Au6CuPt (space group P4/mmm)
functional: r2SCAN meta-GGA
imaginary part of the interband dielectric function at 0.5 eV: 100
imaginary part of the interband dielectric function at 0.75 eV: 34
imaginary part of the interband dielectric function at 1 eV: 15
imaginary part of the interband dielectric function at 1.25 eV: 13
imaginary part of the interband dielectric function at 1.5 eV: 13
imaginary part of the interband dielectric function at 2 eV: 11

La2RuCu (space group Fm-3m)
functional: r2SCAN meta-GGA
imaginary part of the interband dielectric function at 3 eV: 20
imaginary part of the interband dielectric function at 5 eV: 7.6